* RhPdCuAl in F-43m, cubic: optB88-vdW DOS near E_F (about ±0.2 eV) 0.261 states/eV per atom, mean magnitude of the group velocity on the Fermi surface 6.715 10⁵ m/s
* 2H-niobium disulphide, uniaxial strain ε = +0.75% along [1-100]: r²SCAN+D3(BJ) DOS near E_F (about ±0.2 eV) 0.892 states/eV per atom, E_strain 0.499 meV per atom, uniaxial normal stress (compression negative) 1.209 GPa
* Fe2In in P-3m1, on the lattice of Fe2Al: HSE06 hybrid DFT DOS near E_F (about ±0.2 eV) 0.256 states/eV per atom, spin polarisation in the vicinity of the Fermi level -1.82 %, maximum atom-resolved spin moment 2.814 Bohr magnetons
* B1 titanium monocarbide, uniaxial strain ε = -1% along [110]: optB88-vdW DOS near E_F (about ±0.2 eV) 0.146 states/eV per atom